Simulation summary

At the LDA level, β-SbO2 [C2/c] shows a unit cell volume (24 atoms) of 297.4 Å³.